Calculations on MoRu4Al3 [P4/mmm] with OFR2 yield a volume of the conventional unit cell of 108.3 Å³, a number of formula units Z of 1 and a volume per atom of 13.54 Å³.
Calculations on TaS3 [P2_1/m, no. 11] with r2SCAN+rVV10 yield a volume of the conventional unit cell of 144.4 Å³ and a number of atoms in the cell of 8.
Calculations on SnS2 [Fd-3m, no. 227] with DFT-PBEsol yield a volume of the conventional unit cell (Z = 16) of 1110 Å³.
Calculations on InBSb2 [Cm] with AM05 yield a volume of the conventional unit cell (8 atoms) of 173.1 Å³.
With r2SCAN+U, we obtain for Tl3MnI5 [I4/mcm, no. 140] a volume of the conventional unit cell of 1413 Å³, a number of atoms in the cell of 36 and a volume per atom of 39.25 Å³.
With DFT-r2SCAN, we obtain for Ba2Pd6AuBi [R-3] a volume of the conventional unit cell (hexagonal axes, Z = 3) of 699.9 Å³.
Calculations on γ-Si3N4 [Fd-3m] with CHGNet 0.3.0 (machine-learned potential) yield a volume of the conventional unit cell (Z = 8) of 471.4 Å³ and a volume per atom of 8.417 Å³.
Calculations on chalcopyrite ZnSiSb2 with DFT-HSE06 yield a volume of the conventional unit cell of 440.9 Å³ and a number of atoms in the cell of 16.
With DFT-r2SCAN, we obtain for AuSbTe2 [Cmmm, no. 65] a volume of the conventional unit cell of 216.4 Å³ and a number of formula units Z of 2.
With DFT-PBEsol, we obtain for NiIn5 [I4/mcm, no. 140] a volume of the conventional unit cell (24 atoms) of 515.7 Å³ and a volume per atom of 21.49 Å³.
Calculations on Sc3Ga2Al2N7 [R3m, no. 160] with r2SCANh+SOC yield a volume of the conventional unit cell (hexagonal axes, Z = 3) of 413.8 Å³.
With rev-vdW-DF2, we obtain for TiPt3Se6Te2 [P3m1, no. 156] a volume of the conventional unit cell (Z = 1) of 267.4 Å³ and a volume per atom of 22.28 Å³.
Calculations on KBO2 [R-3c, no. 167] with DFT-r2SCAN yield a volume of the conventional unit cell (hexagonal axes, 72 atoms) of 1018 Å³.
With MACE-MPA-0 (machine-learned potential), we obtain for Ag7Ni3 [C2/m, no. 12] a volume of the conventional unit cell of 318.3 Å³ and a number of atoms in the cell of 20.
Calculations on Ga3PAs2 [Imm2, no. 44] with DFT-r2SCAN yield a volume of the conventional unit cell of 262.5 Å³ and a number of atoms in the cell of 12.
With r2SCAN+rVV10, we obtain for Zr4Ni5Ag3Sn4 [P-43m, no. 215] a volume of the conventional unit cell of 268.0 Å³, a number of formula units Z of 1 and a volume per atom of 16.75 Å³.
Calculations on BiSb24As7S48 [Cm] with r2SCAN+D4 yield a volume of the conventional unit cell (160 atoms) of 3923 Å³ and a volume per atom of 24.52 Å³.
With PET-OMat-S (machine-learned potential), we obtain for SiGe [Imm2, no. 44] a volume of the conventional unit cell (12 atoms) of 263.4 Å³.
With DFT-r2SCAN, we obtain for SrAlPdGe2 [I-4m2, no. 119] a volume of the conventional unit cell of 198.8 Å³ and a number of formula units Z of 2.
With DFT-PBE, we obtain for Pt2Al3 [P-3m1] a volume of the conventional unit cell (Z = 1) of 81.40 Å³.
Calculations on Li7Ag2 [P-31m] with MACE-MPA-0 (machine-learned potential) yield a volume of the conventional unit cell (9 atoms) of 159.8 Å³ and a volume per atom of 17.76 Å³.
Calculations on Cr2Pt3P2 [C2/c, no. 15] with DFT-PBE yield a volume of the conventional unit cell (Z = 4) of 427.8 Å³.
Calculations on LaAs5 [P2_1/m, no. 11] with DFT-r2SCAN yield a volume of the conventional unit cell of 292.7 Å³ and a number of atoms in the cell of 12.
Calculations on Ba3Er4O9 [R32, no. 155] with DFT-HSE06 yield a volume of the conventional unit cell (hexagonal axes, 48 atoms) of 793.4 Å³.